Simulation summary

Task: estimate the r2SCAN, averaged at 300 K result for Cu2ZnSiSe2S2 (space group C2).
Answer: average hole effective mass 0.94 m_e